Computed values

Q: What does r²SCAN give for ZnWSiN4 (R3)?
A: The cell volume V (hexagonal axes, 126 atoms) is 1635 Å³ and the volume per atom is 12.98 Å³.